Calculated properties

ZrNbV₄ in F4̄3m (using the TaNbV₄ cell parameters) was studied in r2SCAN meta-GGA, where its mean distance to the nearest neighbour equals 2.657 Å and its mean distance from the Zr site to its 16 nearest neighbours equals 2.981 Å. the ScRuPtSn (100) surface in I4̄m2 (film 8.6 angstroms in thickness) was studied in r2SCAN meta-GGA, where its mean distance to the nearest neighbour equals 2.690 Å, its distance between the film's outermost nuclei equals 7.056 Å and its shortest distance between two atoms equals 2.576 Å. Within DFT (PBEsol), Rb₂VCl₂Br₄ in I4/mmm (UUD spin structure) is found to have a mean distance to the nearest neighbour of 2.656 Å. Within r2SCAN meta-GGA, PdPt3 in I4/mmm (on the lattice of PdCu3) is found to have a mean distance to the nearest neighbour of 2.585 Å and a mean distance from the Pt site to its 12 nearest neighbours of 2.598 Å. Within r2SCAN meta-GGA, Au₄AgGa in Cmmm (using the Au₄CuGa cell parameters) is found to have a mean distance to the nearest neighbour of 2.759 Å and a mean distance from the Ag site to its 12 nearest neighbours of 2.815 Å. Within r2SCAN meta-GGA, the AgCu₄Al₃ (112̄0) surface in P3m1 (film 6.8 angstroms in thickness) is found to have a mean distance to the nearest neighbour of 2.493 Å, a distance between the film's outermost nuclei of 5.859 Å and a shortest distance between two atoms of 2.344 Å. CaPt₂GaPb in P4/nmm (biaxially strained by -2.4% in the (001) plane, cell otherwise fixed) was studied in r2SCAN meta-GGA, where its mean distance to the nearest neighbour equals 2.720 Å, its shortest distance from Ga to its first shell of neighbours equals 2.516 Å and its longest distance from Ga to its first shell of neighbours equals 2.516 Å. Within r2SCAN meta-GGA, the (0001) surface of Nb3W in R-3m (4.6 Å film) is found to have a mean distance to the nearest neighbour of 2.546 Å, a distance between the film's outermost nuclei of 3.345 Å and a shortest distance between two atoms of 2.365 Å. CdAuF₅ in P1̄ (using the CaAuF₅ cell parameters) was studied in DFT (PBEsol), where its mean distance to the nearest neighbour equals 1.992 Å and its mean distance from the Cd site to its 6 nearest neighbours equals 2.250 Å. CaCoF₆ in R3̄m (using the BaCoF₆ cell parameters) was studied in r2SCAN meta-GGA, where its mean distance to the nearest neighbour equals 1.983 Å and its mean distance from the Ca site to its 12 nearest neighbours equals 2.810 Å. Within r2SCAN meta-GGA, the YZrZn₂ (110) surface in P4/mmm (film 4.8 angstroms in thickness) is found to have a mean distance to the nearest neighbour of 2.840 Å, a distance between the film's outermost nuclei of 2.876 Å and a shortest distance between two atoms of 2.758 Å. Within DFT (PBEsol), the AgBi₂S₃Cl (010) surface in P2₁/m (film 7.9 angstroms in thickness) is found to have a mean distance to the nearest neighbour of 2.535 Å, a distance between the film's outermost nuclei of 6.813 Å and a shortest distance between two atoms of 2.377 Å. Y4Te3S4 in C2/m (+1.2% shear strain between [100] and [010]) was studied in r2SCAN meta-GGA, where its mean distance to the nearest neighbour equals 2.750 Å, its shortest distance from S to its first shell of neighbours equals 2.680 Å and its longest distance from S to its first shell of neighbours equals 2.760 Å. WSSe in P6̄m2 (+3.6% shear deformation between [11̄00] and [0001]) was studied in HSE06+D3, where its mean distance to the nearest neighbour equals 2.452 Å, its shortest distance from S to its first shell of neighbours equals 2.402 Å and its longest distance from S to its first shell of neighbours equals 2.405 Å. ZrAuSn₂ in P4/mmm (using the ZrAuGe₂ cell parameters) was studied in r2SCAN meta-GGA, where its mean distance to the nearest neighbour equals 2.882 Å and its mean distance from the Sn site to its 12 nearest neighbours equals 2.944 Å. CoAl₇ in P2/m (using the AgAl₇ cell parameters) was studied in r2SCAN meta-GGA, where its mean distance to the nearest neighbour equals 2.702 Å and its mean distance from the Co site to its 12 nearest neighbours equals 2.750 Å. Within r2SCAN meta-GGA, In₃Al₂B₃P₈ in P222 (biaxially strained by +2% in the (010) plane, cell otherwise fixed) is found to have a mean distance to the nearest neighbour of 2.207 Å, a shortest distance from P to its first shell of neighbours of 2.038 Å and a longest distance from P to its first shell of neighbours of 2.504 Å. Within HSE06 hybrid DFT, Zn₃Cd₂In₂S₈ in F222 (biaxially strained by -3.6% in the (001) plane, cell otherwise fixed) is found to have a mean distance to the nearest neighbour of 2.339 Å, a shortest distance from Zn to its first shell of neighbours of 2.283 Å and a longest distance from Zn to its first shell of neighbours of 2.379 Å. GaInAl₂N₄ in C2/m (using the ScInAl₂N₄ cell parameters) was studied in r2SCAN meta-GGA, where its mean distance to the nearest neighbour equals 2.079 Å and its mean distance from the Ga site to its 6 nearest neighbours equals 2.190 Å. the Ti₅MnRh₄ (101) surface in P4/mmm (film 11.6 angstroms in thickness) was studied in DFT (PBEsol), where its mean distance to the nearest neighbour equals 2.528 Å, its distance between the film's outermost nuclei equals 11.04 Å and its shortest distance between two atoms equals 2.297 Å. LaBiCu₂O₂Te₂ in P4mm (using the LaYCu₂O₂Te₂ cell parameters) was studied in DFT (PBEsol), where its mean distance to the nearest neighbour equals 2.471 Å and its mean distance from the Bi site to its 4 nearest neighbours equals 2.333 Å. Within r2SCAN meta-GGA, Pd8Ga6SnGe in R3 (+1% biaxial strain in the (0001) plane, other dimensions held) is found to have a mean distance to the nearest neighbour of 2.572 Å, a shortest distance from Pd to its first shell of neighbours of 2.550 Å and a longest distance from Pd to its first shell of neighbours of 3.161 Å. niobium arsenide in P4/nmm (using the HfAs cell parameters) was studied in DFT (PBEsol), where its mean distance to the nearest neighbour equals 2.720 Å and its mean distance from the Nb site to its 6 nearest neighbours equals 2.754 Å. Within r2SCAN meta-GGA, NiAu6 in R-3m (remark: doubtful) is found to have a mean distance to the nearest neighbour of 2.718 Å, a lattice constant c of 19.57 Å and a mean distance from the Au site to its first shell of neighbours of 2.934 Å.